Calculated properties

- rocksalt scandium monosulphide: optB86b-vdW conventional cell volume 139.6 Å³, number of formula units Z 4